compound  space group  method  VB1–VB2 splitting [eV]
monoclinic C3H4N2O2  #15  r2SCAN+rVV10  0.00
BaSm2Ti3O10  Cmcm  r²SCAN  0.08
TlCaAsCl6  P312  r2SCAN+rVV10  1.35
monoclinic Ag3GeP7  #11  r²SCAN  0.08
monoclinic NaKRbH3  #11  r²SCAN  0.04
tetragonal Ruddlesden-Popper Hf2Sr3O7  -  r²SCAN  0.00
monoclinic C8H3BrS3  #14  r2SCAN+rVV10  0.00
rhombohedral Ga2RaBr6  #146  r2SCAN+rVV10  0.96
CsTmZnSe3  Cmcm  r2SCAN+rVV10  0.08
monoclinic C15H18BrNO3  #4  r2SCAN+rVV10  0.09
monoclinic Ba6Ge2NH  #14  r2SCAN+rVV10  0.00
triclinic C38H30N2O2  #2  r2SCAN+rVV10  0.00